First-principles data

Hg replacing Al in Al1 Pd1 Pt1 in Pnma (1 of 8 replaced) was studied in r2SCAN+SOC (remark: doubtful: it includes the strain energy of another functional's geometry), where its substitution energy E_sub equals 2.57 eV.
Te2 W1 in P-6m2 was studied in r2SCAN+rVV10 shifted to the HSE06 gap, where its refractive index perpendicular to the c axis at 589 nm equals 4.83 and its refractive index along the c axis at 589 nm equals 3.66.
Within r²SCAN, Au1 C1 Hf2 in R-3m is found to have a Drude plasma frequency of 4.03 eV, a vF,rms of 4.67 ×10⁵ m/s, an interconnect figure of merit ρλ of 14.7 ×10⁻¹⁶ Ω m², a lowest Drude plasma frequency of 2.72 eV, a plasma frequency along the direction where it is highest of 4.55 eV and a resistivity–mean free path product along the best axis of 11.6 ×10⁻¹⁶ Ω m².
Within HSE06 + SOC, ordered Sb2Se1.5S1.5 in P21/m is found to have a S (undoped, highest-σ direction, 900 K) of -673 uV/K, a thermopower S at 900 K (undoped, direction of second-highest electrical conductivity) of -168 uV/K and a Seebeck coefficient S of the undoped material at 900 K along the principal axis of lowest conductivity of -109 uV/K.
Within r2SCAN + SOC, sulvanite Cu3NbSe4 in P-43m is found to have a ΔSO of 0.052 eV, a valence-band spin splitting of 0.00 meV, a conduction-band spin splitting Δc of 1 meV and a spin-splitting strength α in the conduction band of 0.06 eV Å.
Ba1 Li1 Pu1 S3 in P21/m was studied in r2SCAN+rVV10, where its hole effective density of states (Nv) at 300 K equals 2.3e+19 cm⁻³, its energy offset ΔE to the next same-spin valence band equals 0.23 eV and its energy spacing ΔE between the α- and β-spin valence-band tops equals 1.64 eV.
Within r2SCAN+rVV10, Al1 N3 Y4 in P63/mmc is found to have a magnetic moment per atom of 0.00 μ_B/atom.
La1 Pd4 Si4 Sr1 in P4/mmm was studied in r²SCAN, where its E_form equals -0.86 eV per atom.
Ga1 In1 K2 O4 in P2/m was studied in r²SCAN (remark: doubtful), where its direction-averaged hole mass mh (harmonic mean) equals 1.390 mₑ.
Ag3 S4 Sb1 in I-42m was studied in r2SCAN + SOC (remark: The undoped crystal's own electrons and holes change the coefficient by 10 μV/K or more up to 10¹⁹ per cm³ at 600 K and up to 10¹⁹ at 900 K, and the second set's often at heavier doping and lower temperature too. Those values, of which some even have their sign reversed, hang on the gap, and on giving electrons and holes the same relaxation time. r2SCAN usually makes a gap too narrow. HSE06 gives these bands a gap of 1.16 eV), where its intrinsic carrier concentration at 300 K equals 9.1e+14 cm⁻³, its intrinsic carrier concentration at 600 K equals 3.4e+17 cm⁻³ and its intrinsic carrier concentration at 900 K equals 3.6e+18 cm⁻³.
Within HSE, Ag1 Cu1 N2 O2 Sn2 in Pm (in the unit cell of CuAgGe2N2O2) (remark: doubtful) is found to have a calculated bandgap energy of 0.81 eV.
Measurements on unstrained USb2 (tetragonal, P4/nmm) find a = 4.272, c = 8.759 Å and a density of 10.04 g/cm³. Within GGA-PBEsol, USb2 in P4/nmm (+1% uniaxial strain along [110]) is found to have an a-axis lattice constant of 4.273 angstrom, a length of lattice vector c of 8.487 angstrom, a ρ of 10.32 g cm⁻³, a mean nearest-neighbor separation of 3.045 angstrom, a minimum first-shell distance around U of 3.065 angstrom and a longest U bond length in the first coordination shell of 3.212 angstrom.
Within r²SCAN, Bi1 Mg2 O6 Y1 in R3 is found to have a maximum e33 over all directions of 1.26 C/m², a maximum longitudinal piezoelectric strain coefficient of 6.2 pC/N, a maximum shear piezoelectric response d_shear of 5.9 pC/N, a magnitude of the piezoelectric charge constant under hydrostatic pressure of 7.0 pC/N, a maximum g33 over all directions of 47.4 mV m/N and a square of the maximum thickness-mode electromechanical coupling factor of 6.2 %.
In1 Mn2 Pd9 in P4/mmm was studied in r²SCAN, where its size of the In NMR quadrupolar coupling CQ equals 3.88 MHz and its highest In NQR frequency equals 0.646 MHz.
Within r²SCAN, Co3 Ni1 Sn6 Te6 in R-3 is found to have a shear modulus of elasticity of 48 GPa and a modulus of elasticity in tension of 120 GPa.
Br2 Cl4 Cs2 Pa1 in C2/m was studied in r2SCAN+rVV10, where its Pugh ratio (K/G) equals 2.09, its longitudinal sound velocity vL equals 2.53 km s⁻¹, its transverse sound velocity equals 1.37 km s⁻¹, its Debye sound velocity vD equals 1.53 km s⁻¹, its θD equals 141 K and its theoretical minimum κL equals 0.28 W m⁻¹ K⁻¹.